{"compound": "PbRuO3", "space_group": "No. 221", "method": "DFT-LDA", "remark": "doubtful", "unit-cell volume (5 atoms) [Å³]": 59.66, "volume per atom [Å³]": 11.93}
{"compound": "PdCuZnAl", "space_group": "No. 216", "method": "DFT-LDA", "unit-cell volume (Z = 4) [Å³]": 207.6}
{"compound": "RhCu2", "space_group": "P-3m1", "method": "vdW-DF-cx", "unit-cell volume (3 atoms) [Å³]": 37.11, "volume per atom [Å³]": 12.37}
{"compound": "Eu2Ni5Cu5", "space_group": "Pmmm", "method": "PBE+U", "unit-cell volume [Å³]": 179.0, "number of formula units Z": 1}